Calculations on In on Sr's site in Sr2InNbO6 (P21/c) with r²SCAN with HSE06 band edges yield a (+1/-1) charge transition level above the VBM of 3.55 eV and a (+1/-1) charge transition level below the CBM of 1.73 eV.

With r²SCAN, we obtain for La12Y3Sc (P4/mmm) a formation enthalpy of 0.0 eV atom⁻¹.

Calculations on La2MoO5 (I4/m) with r²SCAN+U yield a NN Mo–O separation of 1.92 Å and a NN La–O separation of 2.42 Å.

Calculations on CdF6Na2Pd (P21/c) with HSE06 yield a theoretical band gap E_g of 3.9 eV.

Calculations on La3Ni (Pnma) with r²SCAN yield a lanthanum phonon band centre of 68 cm-1 and a nickel phonon band centre of 89 cm-1.

With r²SCAN+rVV10, we obtain for Ti2AlN(0001) (P63/mmc) grown on GdAlO3(110) (Pnma) a closest atomic contact across the interface of 1.96 Å and an interfacial dipole of 1.66 eV.

With LDA, we obtain for SnSe (Fmm2) (at 1 GPa) a lowest q = 0 optical phonon frequency ν_opt (minus sign if imaginary) of 41.50 cm-1.

Calculations on monoclinic FePO4·2H2O with r²SCAN+U yield a splitting between the top valence band and the next same-spin band of 0.00 eV.

Calculations on FeIrO8Sr4 (Cmmm) with r²SCAN yield a formation enthalpy of -2.4 eV atom⁻¹.

With r²SCAN, we obtain for AgPdZn4 (C2/m) an elastic stiffness C44 of 69.8 GPa, an elastic stiffness C55 of 48.6 GPa, an elastic stiffness C66 of 76.3 GPa, an elastic stiffness C15 of -17.3 GPa, an elastic stiffness C25 of -2.8 GPa and an elastic stiffness C35 of 22.4 GPa.

Calculations on F_{Te} in AgCdCuSiTe4 (I-4) with r²SCAN+rVV10 with HSE06 band edges (remark: further charges may be stable) yield a (+1/-1) charge transition level above the VBM of 1.11 eV and a (+1/-1) charge transition level below the CBM of 0.05 eV.

Calculations on AsCoZn (P4/nmm) with r²SCAN yield a DOS(E_F) of 0.36 per eV per atom.